{"formula": "CoNiCuSn2", "sg": "P3m1", "case": "+2% biaxial strain in the (11-20) plane", "xc": "r²SCAN-L", "mean density of states in a window of roughly ±0.2 eV centred on EF [states/eV per atom]": 0.603, "strain energy [meV atom⁻¹]": 7.824, "⟨σ∥⟩ (tension positive) [GPa]": 3.789}
{"formula": "CaCu2AlS4", "sg": "I-42m", "case": "on the lattice of CaAg2AlS4", "xc": "HSEsol+SOC", "remark": "doubtful: the average over energy may be far from the value at the Fermi level itself, and can even change the other way", "mean density of states in a window of roughly ±0.2 eV centred on EF [states/eV per atom]": 0.304}
{"formula": "AgZnTe2", "sg": "I-42d", "xc": "PBEsol+D3", "mean density of states in a window of roughly ±0.2 eV centred on EF [states/eV per atom]": 0.654}
{"formula": "CaMgSb", "sg": "I4/mmm", "case": "ε_[001] = -2%, uniaxial", "xc": "DFT-r2SCAN", "mean density of states in a window of roughly ±0.2 eV centred on EF [states/eV per atom]": 0.209, "strain energy [meV atom⁻¹]": 3.385, "σ (uniaxial, tension positive) [GPa]": -2.023}